Within r²SCAN, TiTa<sub>2</sub>Pd (space group No. 99) is found to have a 3d orbital population per Ti atom (occupied states) of 2.8, a Ti 3d-band center vs. E<sub>F</sub> (occupied states) of -1.56 eV, a 5d orbital population per Ta atom (occupied states) of 4.0, a Ta 5d-band center vs. E<sub>F</sub> (occupied states) of -2.12 eV, a 4d orbital population per Pd atom (occupied states) of 9.2 and a Pd 4d-band center vs. E<sub>F</sub> (occupied states) of -4.06 eV.
Within r²SCAN, Sr<sub>2</sub>Os<sub>3</sub>B<sub>5</sub> (space group No. 5) is found to have a plasma energy of 2.67 eV, an RMS Fermi velocity of 3.37 ×10⁵ m/s, a λ × ρ<sub>0</sub> of 25.3 ×10⁻¹⁶ Ω m², a lowest plasma frequency ω<sub>p</sub> of 2.02 eV, a largest intraband plasma frequency of 3.04 eV and a ρλ product along the best axis of 19.5 ×10⁻¹⁶ Ω m².
a Heusler MgNi<sub>2</sub>In(110) slab (MgNi<sub>2</sub>In-terminated, with MgNi<sub>2</sub>In beneath) was studied in r²SCAN, where its surface formation energy equals 1.25 J/m².
Within r2SCAN+rVV10, MnGeTe<sub>4</sub> (space group No. 10) is found to have a C11 of 36.6 GPa, a C12 of 26.8 GPa, a C13 of 23.5 GPa, a C22 of 61.5 GPa, a C23 of 32.6 GPa and a C33 of 71.8 GPa.
Within r2SCAN+U, KMnGeF<sub>5</sub> (space group No. 15) is found to have a total magnetic moment per atom of 0.00 Bohr magnetons per atom.
Within r2SCAN+rVV10 with HSE06 band edges, BaNiO3 (11-20) on top of SrS (100) is found to have a valence band offset of BaNiO<sub>3</sub> with respect to SrS of -1.98 eV and a conduction band offset of BaNiO<sub>3</sub> with respect to SrS of -2.20 eV.
Within HSE, Ba<sub>5</sub>Ge<sub>2</sub>Te<sub>2</sub> (space group No. 64) is found to have a calculated bandgap of 0.81 eV.
Within HSEsol, Cs<sub>12</sub>Hg<sub>11</sub>SnSb<sub>12</sub>Se<sub>36</sub> (space group No. 8) is found to have an atomic volume of 32.1 Å3/atom.
Electrons as charge carriers in Li<sub>2</sub>PO<sub>2</sub>N (space group No. 36) was studied in r2SCAN + spin-orbit coupling, where its maximum power factor per unit relaxation time (PF/τ) at room temperature equals 3.2 ×10¹⁰ W/(m K² s), its maximum power factor per unit relaxation time (PF/τ) at 600 K equals 12 ×10¹⁰ W/(m K² s) and its maximum power factor per unit relaxation time (PF/τ) at 900 K equals 28 ×10¹⁰ W/(m K² s).
Within PET-MAD-S 1.6 (machine-learned potential), Ga<sub>6</sub>BAs<sub>7</sub> (space group No. 160) (remark: without LO-TO splitting) is found to have an ω<sub>max</sub>(Γ) of 621 cm-1.
Rb<sub>3</sub>Ce(BO<sub>3</sub>)<sub>2</sub> (space group No. 164) was studied in r2SCAN+U, where its hull distance equals 0.0 meV atom⁻¹ and its density equals 4.17 g/cm3.
Rb<sub>3</sub>TcO<sub>3</sub> (space group No. 63) was studied in r²SCAN, where its electron effective mass m<sub>e</sub>* along the b direction equals 39 m₀ and its effective mass of electrons along the crystallographic a axis equals 43 m₀.
Within r2SCAN with HSE06 band edges, C<sub>P</sub> in NaP (sodium monophosphide) (space group No. 19) (4a site at (0.11, 0.56, 0.53)) is found to have a number of unpaired electrons in the +1 charge state of 0.00, a number of unpaired electrons in the 0 charge state of 1 and a number of unpaired electrons in the -1 charge state of 0.00.
Within r²SCAN, Ta4Cr (space group I4/m) is found to have a calculated E<sub>gap</sub> with SO coupling of 0.00 eV.
LaRh<sub>2</sub>B<sub>2</sub>O (space group No. 139) was studied in HSE, where its density of electronic states g(E) within roughly 0.2 eV on either side of the Fermi level equals 0.279 states/eV per atom, its modulus of rigidity (Hill average) equals 104.0 GPa, its Hill Young's modulus E<sub>H</sub> equals 267.9 GPa, its elastic stiffness coefficient c<sub>11</sub> equals 327.9 GPa, its elastic stiffness coefficient c<sub>12</sub> equals 155.8 GPa and its elastic stiffness coefficient c<sub>13</sub> equals 147.6 GPa.
Within r2SCAN+rVV10 with HSE06 band edges, Sn<sub>Bi</sub> in Bi<sub>2</sub>Se<sub>3</sub> (dibismuth triselenide) (space group No. 12) (4i site at (0.02, 0, 0.29), under the growth conditions most favorable for the defect) (remark: further charges may be stable) is found to have a formation energy at the VBM for charge state +1 of 0.61 eV, a formation energy at the VBM for charge state 0 of 1.19 eV and a formation energy at the VBM for charge state -1 of 1.70 eV.
Sr<sub>2</sub>Ni<sub>3</sub>PtGe<sub>4</sub> (space group No. 115) was studied in r²SCAN, where its absorption cross section per unit volume of a small sphere in water from 400 to 700 nm equals 29 μm²/μm³ and its absorption cross section per unit volume of a small sphere in water from 700 to 1350 nm equals 5.5 μm²/μm³.
Within HSE, AgC2S2O6F6 (space group P-1) is found to have an electronic dielectric constant of 2.60, a real part of the refractive index of 1.61, a refractive index anisotropy (Δn) of 0.279, a sub-bandgap reflectance of 0.055 and an α<sub>e</sub> of 18.5 Å³ per formula unit.
Within r2SCAN+U, Ra2UTiO6 (space group I4/mmm) is found to have an energy separation to the next valence band of the same spin of 1.19 eV.
Within HSE, RbCe(CO<sub>3</sub>)<sub>2</sub> (space group No. 15) is found to have a maximum magnitude of the atomic-sphere moment μ(Ce) of 0.95 μB.
Within r2SCAN + spin-orbit coupling, hole carriers in Ag<sub>2</sub>BeSnS<sub>4</sub> (space group No. 82) is found to have a thermoelectric power at 900 K and a carrier density of 1e+18 cm⁻³ of 800 uV/K, a thermoelectric power at 900 K and a carrier density of 1e+19 cm⁻³ of 606 uV/K, a thermoelectric power at 900 K and a carrier density of 1e+20 cm⁻³ of 408 uV/K and a thermoelectric power at 900 K and a carrier density of 1e+21 cm⁻³ of 209 uV/K.
Within r2SCAN+U+rVV10, Fr6Co2O5 (space group Cm) is found to have a m*<sub>DOS</sub> (electrons) of 0.34 m₀, an effective density of states in the conduction band at room temperature of 4.9e+18 cm⁻³, an energy of the next same-spin conduction band above the lowest conduction band of 0.82 eV, a density-of-states mass m<sub>d</sub>* for holes of 16 m₀, a VB effective density of states at room temperature of 1.6e+21 cm⁻³ and an energy separation to the next valence band of the same spin of 0.00 eV.
Au<sub>2</sub>CuIn<sub>4</sub> (space group No. 12) (pressure: 1 GPa) was studied in MACE-MPA-0 (machine-learned potential), where its atomic volume equals 21.6 Å3/atom.
Within r²SCAN, Rh12Si5 (space group I4/m) is found to have a NN Rh–Si separation of 2.38 Å.
Within HSE, NaAgGaAlO<sub>4</sub> (space group No. 7) is found to have a calculated E<sub>g</sub>^dir of 3.26 eV.
Within PBEsol+D3, a BaMgBiF(100) slab (space group No. 129) (9.3 Å thick film) is found to have a surface electron affinity of 1.84 eV.
Within r²SCAN, Ta<sub>2</sub>Nb<sub>5</sub>Ir (space group No. 139) is found to have a shear modulus μ of 79.4 GPa, an elastic modulus (E) of 212 GPa, a Poisson's ratio σ of 0.33, a density of 12.2 g/cm3, a bulk modulus of 210 GPa and a universal anisotropy index A^U of 0.09.
GdFe<sub>3</sub>(BO<sub>3</sub>)<sub>4</sub> (gadolinium ferroborate) (space group No. 155) was studied in HSE06+D3, where its elastic stiffness coefficient c<sub>33</sub> equals 221 GPa, its elastic stiffness coefficient c<sub>44</sub> equals 51.7 GPa and its elastic stiffness coefficient c<sub>66</sub> equals 76.4 GPa.
Within r²SCAN, GdAlF<sub>6</sub> (space group No. 225) is found to have a density of 3.81 g/cm3, an energy relative to the most stable decomposition products of 63 meV atom⁻¹ and an E<sub>coh</sub> per atom of 5.67 eV/atom.
Al<sub>Zn</sub> in Zn<sub>3</sub>Te<sub>2</sub>Se (space group No. 9) (4a site at (0, 0.08, 0)) was studied in HSE, where its (+/0) thermodynamic transition level above the valence band edge equals 2.21 eV and its (+/0) thermodynamic transition level below the conduction band edge equals 0.02 eV.
Within r2SCAN with HSE06 band edges, Cr<sub>i</sub> in macedonite (lead(II) titanate) (remark: further charges may be stable) is found to have a ZPL (e⁻ capture at q = +3) of 2.21 eV, a lattice relaxation energy for electron capture by the +3 charge state of 0.53 eV, a mean phonon energy E<sub>ph</sub> for capture of an electron by the +3 charge state of 70 meV, a lower-bound estimate of the Huang–Rhys parameter S for electron trapping in charge state +3 of 7.6, a classical energy barrier to non-radiative electron capture by the defect in charge state +3 of 1.33 eV and a luminescence band maximum for radiative capture of an electron by the defect with charge +3 of 1.68 eV.
LuB<sub>2</sub>C<sub>2</sub> (space group No. 127) was studied in r²SCAN, where its plasma energy equals 5.22 eV, its RMS Fermi velocity equals 8.02 ×10⁵ m/s, its λ × ρ<sub>0</sub> equals 15.8 ×10⁻¹⁶ Ω m², its lowest plasma frequency ω<sub>p</sub> equals 5.01 eV, its largest intraband plasma frequency equals 5.33 eV and its ρλ product along the best axis equals 15.5 ×10⁻¹⁶ Ω m².